Computed values

According to r2SCAN, tetragonal SrCaAg (space group I4mm) has an energy above the hull (EAH) of 48 meV/atom, an atomization energy per atom of 2.42 eV per atom and a D_calc of 3.82 g/cm³.

According to r2SCAN+rVV10, cubic Cs2NaCmBr6 (space group Fm-3m) has an energy above the hull (EAH) of 0.0 meV/atom, an atomization energy per atom of 3.62 eV per atom, a D_calc of 4.65 g/cm³, a M_tot of 7 μB per formula unit and a formation energy per atom including spin-orbit coupling of -2.040 eV per atom.